Task: estimate the r2SCAN result for Os2Hf (Fd-3m).
Answer: theoretical density 18.69 g/cm^3, decomposition energy (negative if stable) 161 meV per atom, energy of cohesion 7.89 eV/atom and N(EF) 0.94 per eV per atom

Q: What does PET-OMAD-S+D3(BJ) (machine-learned potential) give for an atomically thin sheet of ordered AlSe0.5S0.5 (P63mc) (2 layers)?
A: The cleavage energy is 0.4 J/m2.

Task: estimate the PBEsol result for GaZnLi2 (F-43m) (wavelength: 555, thickness: 10).
Answer: redness (a*) 45, b* -23, chroma C* 50, fraction of incident solar radiation absorbed by a flat surface 29 %, visible light transmittance of a film 10 nm thick 75 % and hyperbolic bandwidth 0.00 eV

Task: estimate the r2SCAN+rVV10 result for ScTeI (R3m).
Answer: theoretical density 4.91 g/cm^3, decomposition energy (negative if stable) 31 meV per atom and energy of cohesion 4.13 eV/atom